Q: What does MS0 give for neutral Au_Y (next to 4 Al and 3 Au) in Y4Au3Al (space group Pmm2) (32-atom simulation cell)?
A: The electronic DOS in a window of about ±0.4 eV centered on the Fermi energy is 0.728 states/eV per atom.